Calculated properties

Within r²SCAN, rhombohedral Nb7Zr [#166] is found to have a ρλ figure of merit along the worst transport axis of 5.25 ×10⁻¹⁶ Ω m². Within r²SCAN, rhombohedral Au12Cu5Sr2 [#166] is found to have a ρλ figure of merit along the worst transport axis of 20.6 ×10⁻¹⁶ Ω m². monoclinic Zn3Au8Ba3 [#12] was studied in r²SCAN, where its ρλ figure of merit along the worst transport axis equals 34.7 ×10⁻¹⁶ Ω m². Within r²SCAN, triclinic NiCuSe2 [#2] is found to have a ρλ figure of merit along the worst transport axis of 23.4 ×10⁻¹⁶ Ω m². orthorhombic AlAg2SrSe4 [#23] was studied in r²SCAN+rVV10, where its ρλ figure of merit along the worst transport axis equals 50.3 ×10⁻¹⁶ Ω m². orthorhombic NiTi6C4 [#63] was studied in r²SCAN, where its ρλ figure of merit along the worst transport axis equals 56.4 ×10⁻¹⁶ Ω m². Ca2Ag4InAl3 [P-4m2] was studied in r²SCAN, where its ρλ figure of merit along the worst transport axis equals 24.0 ×10⁻¹⁶ Ω m². tetragonal RuMoHf2 [#123] was studied in r²SCAN, where its ρλ figure of merit along the worst transport axis equals 7.61 ×10⁻¹⁶ Ω m². Within r²SCAN, Zr2ZnIn3 [Cmmm] is found to have a ρλ figure of merit along the worst transport axis of 22.1 ×10⁻¹⁶ Ω m². TbScGe [I4/mmm] was studied in r²SCAN, where its ρλ figure of merit along the worst transport axis equals 63.9 ×10⁻¹⁶ Ω m² and its current spin polarisation P equals 53 %. Zr2PdAu [P4/mmm] was studied in r²SCAN, where its ρλ figure of merit along the worst transport axis equals 7.50 ×10⁻¹⁶ Ω m². Within r²SCAN, monoclinic Sc6BiSe3S2 [#12] is found to have a ρλ figure of merit along the worst transport axis of 48.5 ×10⁻¹⁶ Ω m². tetragonal Bi2Fe [#140] was studied in r²SCAN, where its ρλ figure of merit along the worst transport axis equals 26.6 ×10⁻¹⁶ Ω m². orthorhombic Pd5Ba2Si4 [#64] was studied in r²SCAN, where its ρλ figure of merit along the worst transport axis equals 38.6 ×10⁻¹⁶ Ω m². orthorhombic PtSrBa4 [#63] was studied in r²SCAN, where its ρλ figure of merit along the worst transport axis equals 109 ×10⁻¹⁶ Ω m² and its current spin polarisation P equals 13 %. orthorhombic SnGaLa2 [#38] was studied in r²SCAN, where its ρλ figure of merit along the worst transport axis equals 66.6 ×10⁻¹⁶ Ω m² and its current spin polarisation P equals 70 %. Within r²SCAN, tetragonal AgPd14Ti [#123] is found to have a ρλ figure of merit along the worst transport axis of 12.2 ×10⁻¹⁶ Ω m². Within r²SCAN, orthorhombic Ni13Sc4C4 [#65] is found to have a ρλ figure of merit along the worst transport axis of 26.4 ×10⁻¹⁶ Ω m². tetragonal Rh2YB2 [#139] was studied in r²SCAN, where its ρλ figure of merit along the worst transport axis equals 17.5 ×10⁻¹⁶ Ω m². monoclinic Cu7Pd5 [#12] was studied in r²SCAN, where its ρλ figure of merit along the worst transport axis equals 11.8 ×10⁻¹⁶ Ω m². Within r²SCAN, rhombohedral Pd6Mg8Sc [#148] is found to have a ρλ figure of merit along the worst transport axis of 17.6 ×10⁻¹⁶ Ω m². orthorhombic ReWNb3 [#63] was studied in r²SCAN, where its ρλ figure of merit along the worst transport axis equals 14.9 ×10⁻¹⁶ Ω m². Within r²SCAN, monoclinic Pd6Zr5Hf [#12] is found to have a ρλ figure of merit along the worst transport axis of 28.3 ×10⁻¹⁶ Ω m² and a current spin polarisation P of -1 %. Within r²SCAN, monoclinic Zn3V4Ta2N3 [#15] is found to have a ρλ figure of merit along the worst transport axis of 41.2 ×10⁻¹⁶ Ω m². Mg6NiBi2 [P-62m] was studied in r²SCAN, where its ρλ figure of merit along the worst transport axis equals 428 ×10⁻¹⁶ Ω m². Within r²SCAN, orthorhombic In2ZnAgBa [#44] is found to have a ρλ figure of merit along the worst transport axis of 19.7 ×10⁻¹⁶ Ω m². Within r²SCAN, hexagonal Al3AuCu2Zr3 [#189] is found to have a ρλ figure of merit along the worst transport axis of 69.2 ×10⁻¹⁶ Ω m². orthorhombic La5Ge2Se2 [#64] was studied in r²SCAN+rVV10, where its ρλ figure of merit along the worst transport axis equals 53.9 ×10⁻¹⁶ Ω m². tetragonal Pd3As [#82] was studied in r²SCAN, where its ρλ figure of merit along the worst transport axis equals 34.4 ×10⁻¹⁶ Ω m². Within r²SCAN, orthorhombic In6AuPd5 [#65] is found to have a ρλ figure of merit along the worst transport axis of 11.9 ×10⁻¹⁶ Ω m². Within r²SCAN, tetragonal Fe2Mn2Ti2GeSi [#115] is found to have a ρλ figure of merit along the worst transport axis of 18.6 ×10⁻¹⁶ Ω m² and a current spin polarisation P of 16 %. Within r²SCAN, CrFe14Al [P4/mmm] is found to have a ρλ figure of merit along the worst transport axis of 14.2 ×10⁻¹⁶ Ω m² and a current spin polarisation P of 67 %.